cubic ordered Mg0.75Zn0.25S [P-43m, no. 215], Mg vacancy | r²SCAN with HSE06 band edges (remark: further charges may be stable) | 300 K emission peak width (FWHM) for capture of a CBM electron by the -1 charge state 0.44 eV
tetragonal La4O7S3Si2 [I41/amd, no. 141], vanadium on the La site, 16h site at (0, 0.01, 0.34) | r²SCAN with HSE06 band edges (remark: further charges may be stable) | 300 K emission peak width (FWHM) for capture of a CBM electron by the 0 charge state 0.52 eV